- IrCu<sub>4</sub>Zn (space group Cmmm): r2SCAN density 11.55 g/cm³, energy above competing phases 44 meV/atom, cohesive energy 4.06 eV/atom, states at Fermi level 0.37 per eV per atom
- NaCuS<sub>4</sub> (space group P2/m): r2SCAN density 3.16 g/cm³, energy above competing phases 88 meV/atom, cohesive energy 3.16 eV/atom, states at Fermi level 0.45 per eV per atom
- Cs<sub>2</sub>CuRhI<sub>6</sub> (space group Fm-3m): r2SCAN density 5.56 g/cm³, energy above competing phases 100 meV/atom, cohesive energy 2.64 eV/atom
- K<sub>3</sub>NiO<sub>2</sub>(O<sub>2</sub>) (space group P-1): r²SCAN+U density 2.97 g/cm³
- KV<sub>4</sub>O<sub>10</sub> (space group C2/m): r²SCAN+U density 3.36 g/cm³, energy above competing phases 4 meV/atom, states at Fermi level 0.14 per eV per atom
- NiPdAs (space group Imm2), no spin: r2SCAN density 9.38 g/cm³, cohesive energy 4.22 eV/atom, states at Fermi level 0.378 per eV per atom; vs expt.: NiPdAs (majakite): density 10.42 g/cm³ (X-ray density)
- CaMnFe<sub>2</sub>O<sub>6</sub> (space group Amm2): r²SCAN+U density 4.00 g/cm³
- Sc<sub>2</sub>NiGe (space group Pnma): PBE density 4.95 g/cm³, energy above competing phases 68 meV/atom, cohesive energy 4.85 eV/atom, states at Fermi level 0.90 per eV per atom